## Sr4MgGa3 (Pmm2, #25)
r²SCAN results
field gradient Vzz (Mg): 1.57 ×10²¹ V/m²
field gradient's asymmetry (Mg): 0.06
quadrupole coupling size (Mg): 7.57 MHz
highest NQR line (Mg): 2.27 MHz

## C20H13ClN2O3S (P-1, #2)
r2SCAN+rVV10 results
field gradient Vzz (S): -27.3 ×10²¹ V/m²
field gradient's asymmetry (S): 0.61
quadrupole coupling size (S): 45.9 MHz
highest NQR line (S): 24.3 MHz
field gradient Vzz (Cl): 35.8 ×10²¹ V/m²
field gradient's asymmetry (Cl): 0.15

## Nd3Cu4Sn4 (Immm)
r²SCAN results
field gradient Vzz (Cu): -1.72 ×10²¹ V/m²
field gradient's asymmetry (Cu): 0.67
quadrupole coupling size (Cu): 9.17 MHz
highest NQR line (Cu): 4.92 MHz

## La2TiIr3Ge4 (P-4m2)
r²SCAN results
field gradient Vzz (La): 4.02 ×10²¹ V/m²
field gradient's asymmetry (La): 0.13
quadrupole coupling size (La): 20.0 MHz
highest NQR line (La): 4.28 MHz
field gradient Vzz (Ti): 1.81 ×10²¹ V/m²
field gradient's asymmetry (Ti): 0.00